Formula	Symmetry	Case	expt.	Method	Remark	Sommerfeld coefficient γ [mJ/(mol K²)]
PtPd2CoS6	R-3	in the unit cell of CoPd2PtSe6	-	PBEsol+DMFT	-	22.30
Al3PtWTi	Amm2	-	-	PBEsol+DMFT	-	4.008
Al5Pd4Co	P4/mmm	-	-	PBEsol+DMFT	-	15.46
PdPt5	C2/m	-	-	PBEsol+DMFT	-	25.164
Ti4CO5	C2/m	-	-	PBEsol+DMFT	-	12.13
CaMnRhP2	I-4m2	-0.5% uniaxial strain along [100]	-	PBEsol+DMFT	-	6.265
CuSr2O2F2	Fmmm	-	-	PBEsol+DMFT	doubtful: the run may have ended in a false, metastable or unconverged electronic or spin state	3.633
Al2VTi3N2	P-3m1	ordered, space group P-3m1, 17% unlike pairs	-	PBEsol+DMFT	-	14.232
TaCoRh6	P4/mmm	-	-	PBEsol+DMFT	-	59.656
HfTiSe2Te2	P3m1	-	-	PBEsol+DMFT	-	4.794
Rh2W	Immm	in the unit cell of WCo2	-	PBEsol+DMFT	-	5.781
RhW(110)	P4/mmm	5.8 Å thin film	-	PBEsol+DMFT	-	5.488
IrRuGe	P-62m	-	-	PBEsol+DMFT	-	10.407
PdZr3Si3	C2/m	-	-	PBEsol+DMFT	-	7.546
3R-NbS2	-	-	NbS2 (phase not stated): Sommerfeld coefficient 10.71 mJ/(mol K²)	PBEsol+DMFT	-	7.428
InNbZr2(110)	P4/mmm	5.0 Å thin film	-	PBEsol+DMFT	-	12.112